First-principles data

NaICl2 in R-3m by DFT-r2SCAN -> volume 31 Å^3/atom
Ni2Pt7 in P-31m by DFT-r2SCAN -> volume 15 Å^3/atom
Mg4ScS5 in I4/mmm by DFT-r2SCAN -> volume 18 Å^3/atom
TiNbCo2Cu in Ama2 by DFT-PBEsol -> volume 13 Å^3/atom
CaZnGa3 in I-4m2 by DFT-r2SCAN -> volume 19 Å^3/atom
KNa2PuI6 in R3 by r2SCAN+U -> volume 43 Å^3/atom
CaCuF6 in R-3 by DFT-HSE06 -> volume 14 Å^3/atom
CdAlSbTe in Cm by DFT-r2SCAN -> volume 32 Å^3/atom
V4Si2C in Pbam by DFT-r2SCAN -> volume 12 Å^3/atom
La8ZnBi5 in I-4 by r2SCAN+rVV10 -> volume 33 Å^3/atom
ScPd2Zn10 in Fmmm by DFT-r2SCAN -> volume 15 Å^3/atom
Mg3Zr2 in R-3m, (0001) in-plane biaxial strain of +1% by OFR2 -> volume 23 Å^3/atom
ZnPtH6 in R-3 by mBEEF -> volume 9 Å^3/atom
Tl5USe5 in C2/m by r2SCAN+rVV10 -> volume 32 Å^3/atom
W5Mo3 in Im-3m by r2SCAN+rVV10 -> volume 16 Å^3/atom
Ta2Si3C5 in P3m1 by DFT-r2SCAN -> volume 12 Å^3/atom